{"compound": "LaCo4Si", "space_group": "Cmmm", "method": "MACE-MPA-0 (machine-learned potential)", "unit cell volume [Å³]": 172.4, "number of atoms in the cell": 12}
{"compound": "Mg4WO5", "space_group": "I4/m", "method": "r2SCAN+U", "conventional cell volume [Å³]": 197.0, "number of atoms in the cell": 20, "volume per atom [Å³]": 9.850}
{"compound": "Na3Ce2ZrSe6", "space_group": "#12", "method": "r2SCAN+rVV10", "volume of the conventional unit cell (24 atoms) [Å³]": 619.9}
{"compound": "Hf2CSe MAX phase", "method": "BLYP", "cell volume V [Å³]": 133.4, "number of formula units Z": 2, "volume per atom [Å³]": 16.68}
{"compound": "CsSe2O6", "space_group": "#227", "method": "r2SCAN+D4", "volume of the conventional unit cell [Å³]": 934.8, "number of atoms in the cell": 72, "volume per atom [Å³]": 12.98}
{"compound": "Ag4Au4Ge", "space_group": "#139", "method": "DFT-PBEsol", "volume of the conventional unit cell (Z = 2) [Å³]": 303.2}
{"compound": "LaTeCl", "space_group": "Pnma", "method": "PET-MAD-S 1.6+D3(BJ) (machine-learned potential)", "cell volume V [Å³]": 337.2, "number of formula units Z": 4, "volume per atom [Å³]": 28.10}
{"compound": "SrSnAs", "space_group": "#11", "method": "DFT-PBEsol", "cell volume [Å³]": 169.1, "number of atoms in the cell": 6}
{"compound": "YScTi", "space_group": "I4mm", "method": "MS-PBEl", "unit cell volume (Z = 2) [Å³]": 150.4}
{"compound": "Sr2AuAl", "space_group": "#160", "method": "DFT-r2SCAN", "cell volume V (hexagonal axes, Z = 3) [Å³]": 432.5, "volume per atom [Å³]": 36.04}
{"compound": "Cs2SnZn2Te4", "space_group": "#12", "method": "DFT-HSE06", "unit cell volume (Z = 2) [Å³]": 659.5, "volume per atom [Å³]": 36.64}
{"compound": "cubic CsPbF3", "method": "DFT (LDA)", "unit cell volume (Z = 1) [Å³]": 104.7}
{"compound": "SbAs3Se6", "space_group": "#11", "method": "HSE06+D3", "volume of the unit cell [Å³]": 507.5, "number of formula units Z": 2}
{"compound": "Pb4CdTe5", "space_group": "#87", "method": "PET-OMAD-S (machine-learned potential)", "unit cell volume [Å³]": 641.8, "number of formula units Z": 2, "volume per atom [Å³]": 32.09}
{"compound": "rutile-type CrO2", "method": "MACE-MPA-0 (machine-learned potential)", "volume of the conventional unit cell [Å³]": 60.43, "number of formula units Z": 2}
{"compound": "Mg2CoO3", "space_group": "#71", "method": "rigid-ion Morse (force field)", "remark": "not the ground state", "volume of the unit cell (12 atoms) [Å³]": 114.4, "volume per atom [Å³]": 9.535}
{"compound": "BaPdO3", "space_group": "#186", "method": "DFT-r2SCAN", "unit cell volume (10 atoms) [Å³]": 151.0, "volume per atom [Å³]": 15.10}
{"compound": "TiNbSnC", "space_group": "P63mc", "method": "SG4", "cell volume (8 atoms) [Å³]": 119.2}
{"compound": "Cu2ZnO4", "space_group": "#88", "method": "DFT (LDA)", "cell volume V (28 atoms) [Å³]": 258.2}
{"compound": "TiCr2Si6", "space_group": "#21", "method": "DFT-PBE", "cell volume V (18 atoms) [Å³]": 228.9}
{"compound": "PdAgNiSn2", "space_group": "P3m1", "method": "DFT-PBEsol", "unit cell volume [Å³]": 89.93, "number of formula units Z": 1, "volume per atom [Å³]": 17.99}
{"compound": "CuAuSn", "space_group": "#131", "method": "DFT-PBEsol", "conventional cell volume [Å³]": 112.5, "number of atoms in the cell": 6, "volume per atom [Å³]": 18.75}
{"compound": "BaBeSi2Te6", "space_group": "#1", "method": "DFT-PBEsol", "volume of the conventional unit cell [Å³]": 304.8, "number of atoms in the cell": 10}
{"compound": "Ca4BiTe2I", "space_group": "#139", "method": "DFT-r2SCAN", "conventional cell volume (Z = 2) [Å³]": 536.6, "volume per atom [Å³]": 33.54}